First-principles data

Formula, Space group, Theory, Elastic constant C11 [GPa], Elastic constant C12 [GPa], Elastic constant C13 [GPa], Elastic constant C33 [GPa], Elastic constant C44 [GPa], Elastic constant C66 [GPa]
Li2SrSnS4, I-42m, r2SCAN meta-GGA, 85.3, 26.9, 28.5, 47.8, 22.1, 23.5